Simulation summary

Ag1 As1 O3 (C2/c) by DFT-r2SCAN -> magnetic moment 0.00 μB/formula unit
rhodium monoboride (RhB) (Fm-3m) by DFT-r2SCAN -> net magnetic moment 0.00 μB/formula unit